Al2BSb3 [P3m1]
functional: PBEsol
B0: 62 GPa

VNbC2 [No. 187]
functional: r²SCAN
B0: 246 GPa

AuCuSn2 [P-3m1]
functional: SevenNet-0 (machine-learned potential)
B0: 75 GPa

BaAlGeH [No. 156]
functional: PBEsol
B0: 51 GPa

YAu2Si2 [No. 139]
functional: r²SCAN
B0: 127 GPa

antifluorite Li2O
functional: PBE
B0: 80 GPa
measured: bulk modulus = 90 GPa (anti-fluorite)

NaSbO2(OH)2 [No. 18]
functional: r2SCAN+rVV10
B0: 82 GPa

GaAl2P2Sb [No. 8]
functional: PET-OMat-S (machine-learned potential)
B0: 66 GPa